{"formula": "orthorhombic Y2AgNiO5", "sg": "Immm", "xc": "r2SCAN+U", "total magnetic moment per formula unit [μB]": 0.00}
{"formula": "rhombohedral PdNi", "sg": "R-3m", "xc": "LDA", "total magnetic moment per formula unit [μB]": 1.05}
{"formula": "hexagonal Sc5Sn3Si", "sg": "P63/mcm", "xc": "r2SCAN", "total magnetic moment per formula unit [μB]": 0.00}
{"formula": "monoclinic Fe2Se3", "sg": "C2/m", "xc": "PBE", "total magnetic moment per formula unit [μB]": 0.00}
{"formula": "orthorhombic KPdTaSe3", "sg": "Cmcm", "xc": "optB86b-vdW", "total magnetic moment per formula unit [μB]": 0.00}
{"formula": "cubic CaPtGe", "sg": "P213", "xc": "r2SCAN", "total magnetic moment per formula unit [μB]": 0.00}
{"formula": "cubic NiC4O4", "sg": "Pa-3", "xc": "r2SCAN+rVV10", "total magnetic moment per formula unit [μB]": 0.00}
{"formula": "C14 TbMg2", "xc": "r2SCAN", "remark": "4f moments left out", "total magnetic moment per formula unit [μB]": 0.00}